DFT results

triclinic C17H17BrN2 (P-1, triclinic) by r²SCAN+rVV10 => mean Bader charge (C) 0.09 e, mean Bader charge (H) 0.04 e, mean Bader charge (N) -1.08 e, mean Bader charge (Br) -0.09 e
monoclinic Hg3H2As2O8 (C2/c, monoclinic) by r²SCAN+rVV10 => mean Bader charge (Hg) 0.84 e, mean Bader charge (H) 0.66 e, mean Bader charge (As) 2.82 e, mean Bader charge (O) -1.18 e
orthorhombic LiNdGeO4 (Pbcn, orthorhombic) by r2SCAN meta-GGA => mean Bader charge (Li) 0.89 e, mean Bader charge (Nd) 2.25 e, mean Bader charge (Ge) 2.44 e, mean Bader charge (O) -1.40 e
trigonal Sr6N3Cl2F (P-3m1, trigonal) by r2SCAN meta-GGA => mean Bader charge (Sr) 1.44 e, mean Bader charge (N) -2.01 e, mean Bader charge (Cl) -0.87 e, mean Bader charge (F) -0.91 e
Ag4GeO5 (I4) by r2SCAN meta-GGA => mean Bader charge (Ag) 0.79 e, mean Bader charge (Ge) 2.42 e, mean Bader charge (O) -1.11 e
C18H12N2O4 (C2/c) by r²SCAN+rVV10 => mean Bader charge (C) 0.01 e, mean Bader charge (H) 0.08 e, mean Bader charge (O) -0.50 e, mean Bader charge (N) 0.36 e
cubic Er6Zn23 (Fm-3m, cubic) by r2SCAN meta-GGA => mean Bader charge (Er) 1.37 e, mean Bader charge (Zn) -0.35 e
monoclinic Na3PaU2S6 (C2/m, monoclinic) by r2SCAN meta-GGA => mean Bader charge (Na) 0.87 e, mean Bader charge (Pa) 2.05 e, mean Bader charge (U) 1.82 e, mean Bader charge (S) -1.38 e